Computed values

When NaGaS2 (I-42d) is calculated with DFT-HSE06, the computed E_gap is 3.8 eV.
We ran r2SCANh on zinc-blende GaAs (F-43m) (-4.5% biaxial strain in the (111) plane) and found that its computed E_gap is 1.5 eV. Measurements on unstrained GaAs (F-43m) find a band gap of 1.43 eV (bulk).
We ran evGW0 on Tl3SbTeSe2 (No. 8) and found that its computed E_gap is 1.5 eV.
When D022 vanadium trialuminide is calculated with PW91, the computed E_gap is 0.0 eV.
When Mn4Se3S (No. 221) is calculated with DFT-HSE06, the computed E_gap is 2.7 eV.
We ran DFT-PBE on half-Heusler LiAlSi and found that its computed E_gap is 0.1 eV.
We ran DFT-HSE06 on TlP2ON3 (No. 46) and found that its computed E_gap is 4.3 eV.
We ran DFT-PBE on cesium vanadium trioxide (CsVO3) (No. 57) and found that its computed E_gap is 3.0 eV. In experiments on it, the optical gap is 3.4 eV (approximate absorption edge).